First-principles data

crystal & symmetry & method & calculated smallest direct gap [eV] \\
\hline
C20H10N4S2 & P-1 & HSE06+D3(BJ) & 1.449 \\